{"compound": "monoclinic Pr2MgPtO6 (praseodymium magnesium platinum oxide)", "space_group": "P2_1/c, No. 14", "method": "r2SCAN", "electron effective mass mn* (density of states) [m_e]": 3.2, "electron effective density of states (Nc) at 300 K [cm^-3]": 1.4e+20, "energy distance from the lowest conduction band to the next [eV]": 0.00, "effective mass of holes [m_e]": 2.2, "hole DOS effective mass [m_e]": 3.6, "NV (300 K) [cm^-3]": 1.7e+20}
{"compound": "Na2BaNpF8", "space_group": "I-4m2", "method": "r2SCAN", "electron effective mass mn* (density of states) [m_e]": 30, "electron effective density of states (Nc) at 300 K [cm^-3]": 4.2e+21, "energy of the next same-spin conduction band above the lowest conduction band [eV]": 0.00, "energy distance to the bottom of the conduction band of opposite spin [eV]": 0.99, "hole DOS effective mass [m_e]": 39, "NV (300 K) [cm^-3]": 6e+21}
{"compound": "PrAl3Br12", "space_group": "P3121", "method": "r2SCAN+rVV10", "electron effective mass mn* (density of states) [m_e]": 17, "electron effective density of states (Nc) at 300 K [cm^-3]": 1.7e+21, "energy distance from the lowest conduction band to the next [eV]": 0.00, "hole DOS effective mass [m_e]": 14, "NV (300 K) [cm^-3]": 1.3e+21, "energy separation between the two highest valence bands [eV]": 0.00}
{"compound": "monoclinic Tl2CdUS4 (thallium cadmium uranium sulfide)", "space_group": "P2/m, No. 10", "method": "r2SCAN+rVV10", "electron effective mass mn* (density of states) [m_e]": 1.7, "electron effective density of states (Nc) at 300 K [cm^-3]": 5.8e+19, "energy of the next same-spin conduction band above the lowest conduction band [eV]": 0.02, "energy distance to the bottom of the conduction band of opposite spin [eV]": 0.43, "effective mass of holes [m_e]": 2.0, "hole DOS effective mass [m_e]": 3.4}
{"compound": "rhombohedral Mg2ZnIrO6 (magnesium zinc iridium oxide)", "space_group": "R3, No. 146", "method": "r2SCAN", "electron effective mass mn* (density of states) [m_e]": 2.0, "electron effective density of states (Nc) at 300 K [cm^-3]": 6.9e+19, "energy of the next same-spin conduction band above the lowest conduction band [eV]": 0.25, "effective mass of holes [m_e]": 4.1, "hole DOS effective mass [m_e]": 7.3, "NV (300 K) [cm^-3]": 5e+20}
{"compound": "orthorhombic (NO2)OsF6", "space_group": "Cmmm, No. 65", "method": "r2SCAN+rVV10", "electron effective mass mn* (density of states) [m_e]": 11, "electron effective density of states (Nc) at 300 K [cm^-3]": 8.9e+20, "energy of the next same-spin conduction band above the lowest conduction band [eV]": 0.03, "hole DOS effective mass [m_e]": 36, "NV (300 K) [cm^-3]": 5.3e+21, "valence-band separation Ev1 − Ev2 within the VBM spin channel [eV]": 0.00}
{"compound": "monoclinic potassium neodymium tungstate (KNdW2O8)", "space_group": "C2/m, No. 12", "method": "r2SCAN", "electron effective mass mn* (density of states) [m_e]": 4.1, "electron effective density of states (Nc) at 300 K [cm^-3]": 2.1e+20, "energy distance from the lowest conduction band to the next [eV]": 0.00, "effective mass of holes [m_e]": 5.6, "hole DOS effective mass [m_e]": 7.6, "NV (300 K) [cm^-3]": 5.3e+20}
{"compound": "rhombohedral La2GeI2", "space_group": "R-3m, No. 166", "method": "r2SCAN+rVV10", "electron effective mass mn* (density of states) [m_e]": 2.6, "electron effective density of states (Nc) at 300 K [cm^-3]": 1e+20, "energy distance from the lowest conduction band to the next [eV]": 1.55, "effective mass of holes [m_e]": 1.2, "hole DOS effective mass [m_e]": 6.4, "NV (300 K) [cm^-3]": 4.1e+20}
{"compound": "K3GaO3", "space_group": "C2/m", "method": "r2SCAN", "electron effective mass mn* (density of states) [m_e]": 0.44, "electron effective density of states (Nc) at 300 K [cm^-3]": 7.4e+18, "energy distance from the lowest conduction band to the next [eV]": 2.74, "effective mass of holes [m_e]": 17, "hole DOS effective mass [m_e]": 15, "NV (300 K) [cm^-3]": 1.5e+21}
{"compound": "triclinic AlPSe3S", "space_group": "P1, No. 1", "method": "r2SCAN+rVV10", "electron effective mass mn* (density of states) [m_e]": 0.66, "electron effective density of states (Nc) at 300 K [cm^-3]": 1.3e+19, "energy distance from the lowest conduction band to the next [eV]": 1.45, "effective mass of holes [m_e]": 1.0, "hole DOS effective mass [m_e]": 1.2, "NV (300 K) [cm^-3]": 3.4e+19}
{"compound": "monoclinic Cs3RbTl2Br6 (cesium rubidium thallium bromide)", "space_group": "C2/m, No. 12", "method": "r2SCAN+rVV10", "electron effective mass mn* (density of states) [m_e]": 0.63, "electron effective density of states (Nc) at 300 K [cm^-3]": 1.2e+19, "energy distance from the lowest conduction band to the next [eV]": 0.98, "effective mass of holes [m_e]": 4.3, "hole DOS effective mass [m_e]": 6.4, "NV (300 K) [cm^-3]": 4e+20}
{"compound": "monoclinic LiMgCl3 (lithium magnesium chloride)", "space_group": "C2/m, No. 12", "method": "r2SCAN", "electron effective mass mn* (density of states) [m_e]": 0.43, "electron effective density of states (Nc) at 300 K [cm^-3]": 7.1e+18, "energy distance from the lowest conduction band to the next [eV]": 1.22, "effective mass of holes [m_e]": 2.3, "hole DOS effective mass [m_e]": 4.7, "NV (300 K) [cm^-3]": 2.6e+20}
{"compound": "MgFe2F6", "space_group": "Pnnm", "method": "r2SCAN+U", "electron effective mass mn* (density of states) [m_e]": 0.95, "electron effective density of states (Nc) at 300 K [cm^-3]": 2.3e+19, "energy of the next same-spin conduction band above the lowest conduction band [eV]": 0.35, "hole DOS effective mass [m_e]": 36, "NV (300 K) [cm^-3]": 5.3e+21, "valence-band separation Ev1 − Ev2 within the VBM spin channel [eV]": 0.00}
{"compound": "rhombohedral Fr2Hf(BO3)2", "space_group": "R-3m, No. 166", "method": "r2SCAN", "electron effective mass mn* (density of states) [m_e]": 0.47, "electron effective density of states (Nc) at 300 K [cm^-3]": 8.1e+18, "energy distance from the lowest conduction band to the next [eV]": 1.40, "effective mass of holes [m_e]": 2.0, "hole DOS effective mass [m_e]": 3.5, "NV (300 K) [cm^-3]": 1.7e+20}
{"compound": "monoclinic nickel(III) phosphate (NiPO4)", "space_group": "P2_1/c, No. 14", "method": "r2SCAN+U", "electron effective mass mn* (density of states) [m_e]": 7.2, "electron effective density of states (Nc) at 300 K [cm^-3]": 4.8e+20, "energy of the next same-spin conduction band above the lowest conduction band [eV]": 0.00, "effective mass of holes [m_e]": 7.4, "hole DOS effective mass [m_e]": 6.4, "NV (300 K) [cm^-3]": 4e+20}
{"compound": "pseudowollastonite (calcium metasilicate)", "space_group": "C2/c, No. 15", "method": "r2SCAN", "electron effective mass mn* (density of states) [m_e]": 0.49, "electron effective density of states (Nc) at 300 K [cm^-3]": 8.5e+18, "energy distance from the lowest conduction band to the next [eV]": 0.27, "effective mass of holes [m_e]": 5.5, "hole DOS effective mass [m_e]": 5.5, "NV (300 K) [cm^-3]": 3.2e+20}